GaAl in C2/m by r2SCAN → elastic constant C44 10.1 GPa, elastic constant C55 8.8 GPa, elastic constant C66 16.9 GPa, elastic constant C15 2.7 GPa, elastic constant C25 -3.4 GPa, elastic constant C35 0.0 GPa
orthorhombic lanthanum titanium trioxide in Pnma by r2SCAN+U → elastic constant C44 92.1 GPa, elastic constant C55 79.0 GPa, elastic constant C66 70.9 GPa
C₈H₅NO₆ in C2/c by r2SCAN+rVV10 → elastic constant C11 34.8 GPa, elastic constant C12 10.0 GPa, elastic constant C13 24.8 GPa, elastic constant C22 37.1 GPa, elastic constant C23 3.3 GPa, elastic constant C33 30.4 GPa
CuIrF₆ in P1̄ by r2SCAN → elastic constant C45 -11.3 GPa, elastic constant C46 -5.2 GPa, elastic constant C56 16.5 GPa
Y₂Mg₃Au₄ in P3̄m1 by r2SCAN → elastic constant C11 130 GPa, elastic constant C12 66.7 GPa, elastic constant C13 64.8 GPa, elastic constant C33 75.3 GPa, elastic constant C44 23.1 GPa, elastic constant C14 18.2 GPa
Ba₂SrMoO₆ in C2/m by r2SCAN → elastic constant C44 24.0 GPa, elastic constant C55 58.3 GPa, elastic constant C66 20.9 GPa, elastic constant C15 11.3 GPa, elastic constant C25 -15.4 GPa, elastic constant C35 -15.2 GPa
Na₂CdGe₂S₆ in Cc by r2SCAN → elastic constant C44 16.2 GPa, elastic constant C55 9.7 GPa, elastic constant C66 14.3 GPa, elastic constant C15 0.2 GPa, elastic constant C25 3.0 GPa, elastic constant C35 1.3 GPa
Y₂Ir₃Pd₂B₄ in Fmmm by r2SCAN → elastic constant C11 398 GPa, elastic constant C12 118 GPa, elastic constant C13 129 GPa, elastic constant C22 265 GPa, elastic constant C23 187 GPa, elastic constant C33 288 GPa
LaY₅N₆ in C2/m by r2SCAN → elastic constant C46 -2.4 GPa
C₂₄H₂₂Cu₂I₂N₄ in P1̄ by r2SCAN+rVV10 → elastic constant C24 3.7 GPa, elastic constant C25 0.8 GPa, elastic constant C26 2.1 GPa, elastic constant C34 -0.6 GPa, elastic constant C35 -4.4 GPa, elastic constant C36 4.7 GPa
SrMnRhP₂ in I4̄m2 by r2SCAN → elastic constant C11 156 GPa, elastic constant C12 42.8 GPa, elastic constant C13 51.7 GPa, elastic constant C33 90.0 GPa, elastic constant C44 32.6 GPa, elastic constant C66 54.4 GPa
MgNi₆Al₈ in R3̄ by r2SCAN → elastic constant C15 0.0 GPa
TiRuZn₄ in F4̄3m by r2SCAN → elastic constant C11 307 GPa, elastic constant C12 85.1 GPa, elastic constant C44 82.4 GPa
V₁₂PtSi₃ in Pmmm by r2SCAN → elastic constant C11 353 GPa, elastic constant C12 139 GPa, elastic constant C13 149 GPa, elastic constant C22 380 GPa, elastic constant C23 128 GPa, elastic constant C33 374 GPa
lanthanum metaborate (LaB₃O₆) in C2/c by r2SCAN → elastic constant C46 47.2 GPa
Mg2CrN3 in Cmc21 by r2SCAN → elastic constant C11 256 GPa, elastic constant C12 117 GPa, elastic constant C13 113 GPa, elastic constant C22 248 GPa, elastic constant C23 122 GPa, elastic constant C33 86.6 GPa
SbAsO4 in P21/m by r2SCAN+rVV10 → elastic constant C44 19.2 GPa, elastic constant C55 23.3 GPa, elastic constant C66 8.3 GPa, elastic constant C15 7.4 GPa, elastic constant C25 4.0 GPa, elastic constant C35 0.8 GPa
Ni₂GaO₂(BO₃) in Pbam by r2SCAN+U → elastic constant C44 52.0 GPa, elastic constant C55 58.9 GPa, elastic constant C66 132 GPa
Sc6RhSb2 in P-62m by r2SCAN → elastic constant C11 141 GPa, elastic constant C12 55.9 GPa, elastic constant C13 55.5 GPa, elastic constant C33 116 GPa, elastic constant C44 52.9 GPa
Ta₂Nb₃B₆ in Cmmm by r2SCAN → elastic constant C44 247 GPa, elastic constant C55 262 GPa, elastic constant C66 210 GPa
AgTa2Te4 in Pm by r2SCAN+rVV10 → elastic constant C44 20.1 GPa, elastic constant C55 14.8 GPa, elastic constant C66 46.8 GPa, elastic constant C15 -1.1 GPa, elastic constant C25 -4.4 GPa, elastic constant C35 -7.6 GPa
Sc₂Rh₆B in Fm3̄m by r2SCAN → elastic constant C11 328 GPa, elastic constant C12 158 GPa, elastic constant C44 112 GPa
Ca₂CrO₃(PO₄) in Cm by r2SCAN+U → elastic constant C44 44.1 GPa, elastic constant C55 51.0 GPa, elastic constant C66 28.9 GPa, elastic constant C15 -7.1 GPa, elastic constant C25 23.7 GPa, elastic constant C35 3.9 GPa
Ba₃SnTa₂O₉ in P3̄m1 by r2SCAN → elastic constant C11 201 GPa, elastic constant C12 80.5 GPa, elastic constant C13 83.4 GPa, elastic constant C33 146 GPa, elastic constant C44 37.2 GPa, elastic constant C14 -3.8 GPa
Pd5Te in C2/m by r2SCAN → elastic constant C11 241 GPa, elastic constant C12 90.6 GPa, elastic constant C13 129 GPa, elastic constant C22 216 GPa, elastic constant C23 138 GPa, elastic constant C33 200 GPa
Sc₃CuAl₃Si₂ in P6̄2m by r2SCAN → elastic constant C11 188 GPa, elastic constant C12 63.9 GPa, elastic constant C13 66.3 GPa, elastic constant C33 192 GPa, elastic constant C44 95.5 GPa
V12Si3As in Pmmm by r2SCAN → elastic constant C44 77.3 GPa, elastic constant C55 78.8 GPa, elastic constant C66 86.4 GPa
Ti₂Mn₄Al₃C₃ in C2/c by r2SCAN → elastic constant C11 268 GPa, elastic constant C12 35.3 GPa, elastic constant C13 75.7 GPa, elastic constant C22 267 GPa, elastic constant C23 74.8 GPa, elastic constant C33 225 GPa
Ba₆Ag₂Zn in Fmmm by r2SCAN+rVV10 → elastic constant C44 7.3 GPa, elastic constant C55 13.5 GPa, elastic constant C66 7.2 GPa
C₈H₁₂Cd₂O₁₁ in P1̄ by r2SCAN+rVV10 → elastic constant C45 1.4 GPa, elastic constant C46 2.0 GPa, elastic constant C56 -3.0 GPa
La₃Rh₂Ge₄ in C2/m by r2SCAN → elastic constant C11 129 GPa, elastic constant C12 76.9 GPa, elastic constant C13 53.7 GPa, elastic constant C22 154 GPa, elastic constant C23 42.7 GPa, elastic constant C33 177 GPa
Ba2BiInO6 in Fm-3m by r2SCAN → elastic constant C11 247 GPa, elastic constant C12 73.6 GPa, elastic constant C44 75.8 GPa